Computed values

| Formula | Symmetry | Method | Volume of the conventional unit cell [Å³] | Number of atoms in the cell |
|---|---|---|---|---|
| AlBN2 | Amm2, No. 38 | PBE+D3(BJ) | 249.4 | 24 |